Computed values

Calculations on ScCu2Co in P4/mmm, tetragonal with PBEsol+DMFT yield an electronic heat capacity coefficient of 1.856 mJ/(mol K²).
With r2SCAN+rVV10, we obtain for Cs3CdCl5 in I4/mcm a heat capacity at constant volume (50 K) of 134.1 J/(mol K), a heat capacity at constant volume (100 K) of 183.6 J/(mol K), a heat capacity at constant volume (200 K) of 210.6 J/(mol K), a heat capacity at constant volume (298 K) of 217.8 J/(mol K), a heat capacity at constant volume (600 K) of 223.2 J/(mol K) and a heat capacity at constant volume (1000 K) of 224.1 J/(mol K).
Calculations on Sc2Ni3P4 in P-4m2, tetragonal with r2SCAN yield an energy above hull (E_hull) of 11 meV atom⁻¹, an atomization energy per atom of 4.99 eV atom⁻¹, a total density of states (TDOS) at EF of 0.31 per eV per atom, a γ_bare of 6.57 mJ/(mol K²) and a density of 5.18 g/cc.
With r2SCAN, we obtain for Hf3Zr3CoAs2 in P-62m, hexagonal an energy above hull (E_hull) of 0.0 meV atom⁻¹, an atomization energy per atom of 5.97 eV atom⁻¹, a total density of states (TDOS) at EF of 0.67 per eV per atom, a γ_bare of 14.22 mJ/(mol K²), a density of 9.88 g/cc and a formation energy E_f calculated with spin–orbit coupling (SOC) of -0.790 eV atom⁻¹.
With r2SCAN, we obtain for Sr4Pt2Ag in R-3m, rhombohedral an energy above hull (E_hull) of 54 meV atom⁻¹, an atomization energy per atom of 3.66 eV atom⁻¹, a total density of states (TDOS) at EF of 0.60 per eV per atom, a γ_bare of 9.87 mJ/(mol K²), a density of 6.89 g/cc and a formation energy E_f calculated with spin–orbit coupling (SOC) of -0.572 eV atom⁻¹.
With PBEsol+DMFT, we obtain for WMo in Fd-3m, cubic an electronic heat capacity coefficient of 2.994 mJ/(mol K²).
Calculations on a-La2O3-Al2O3-SrO (molar ratio 44.9:24.6:30.5) with r2SCAN+rVV10 (remark: a learned potential made the glass) yield a vibrational entropy (300 K) of 2.84 k_B per atom and a vibrational zero-point energy of 60.0 meV atom⁻¹.
Calculations on CaCuSb2 in P4/nmm, tetragonal with r2SCAN yield an energy above hull (E_hull) of 44 meV atom⁻¹, an atomization energy per atom of 3.32 eV atom⁻¹, a total density of states (TDOS) at EF of 0.40 per eV per atom, a γ_bare of 3.72 mJ/(mol K²), a density of 6.00 g/cc and a formation energy E_f calculated with spin–orbit coupling (SOC) of -0.552 eV atom⁻¹.
With r2SCAN, we obtain for Hf5Ru4Ag in P4/mmm, tetragonal an energy above hull (E_hull) of 47 meV atom⁻¹, an atomization energy per atom of 6.65 eV atom⁻¹, a total density of states (TDOS) at EF of 0.33 per eV per atom, a γ_bare of 7.8 mJ/(mol K²), a density of 13.39 g/cc and a formation energy E_f calculated with spin–orbit coupling (SOC) of -0.674 eV atom⁻¹.
With r2SCAN, we obtain for Ru2Rh4Pd in R-3m, rhombohedral an energy above hull (E_hull) of 28 meV atom⁻¹, an atomization energy per atom of 5.47 eV atom⁻¹, a total density of states (TDOS) at EF of 1.00 per eV per atom, a γ_bare of 16.45 mJ/(mol K²) and a density of 12.36 g/cc.
Calculations on NbTaGe in P4/nmm, tetragonal with PBEsol+DMFT yield an electronic heat capacity coefficient of 4.290 mJ/(mol K²).
With r2SCAN, harmonic, at constant volume, we obtain for ZrTi2O in Cmmm a CV(298 K) from r2SCAN harmonic phonons of 85.2 J/(mol K).
With PBEsol+DMFT, we obtain for NiIn2 in Fm-3m, cubic (biaxial ε∥ = +1%, (001) plane) an electronic heat capacity coefficient of 3.585 mJ/(mol K²).
Calculations on the (11-20) facet of calcium ruthenium trioxide (CaRuO3) in R-3c, rhombohedral (5.5 Å slab) with PBEsol+DMFT yield an electronic heat capacity coefficient of 22.325 mJ/(mol K²).
With r2SCAN+rVV10, we obtain for MgPSeS2 in C2/m, monoclinic a phonon contribution to the entropy (T = 50 K) of 11.5 J/(mol K), a phonon contribution to the entropy (T = 100 K) of 39.0 J/(mol K), a phonon contribution to the entropy (T = 200 K) of 91.5 J/(mol K), a phonon contribution to the entropy (T = 298 K) of 132.0 J/(mol K), a phonon contribution to the entropy (T = 600 K) of 212.0 J/(mol K) and a phonon contribution to the entropy (T = 1000 K) of 274.0 J/(mol K).
With r2SCAN, we obtain for Y4RuCu2Zn in R-3m, rhombohedral an energy above hull (E_hull) of 10 meV atom⁻¹, an atomization energy per atom of 4.31 eV atom⁻¹, a total density of states (TDOS) at EF of 0.66 per eV per atom, a γ_bare of 12.40 mJ/(mol K²) and a density of 6.44 g/cc.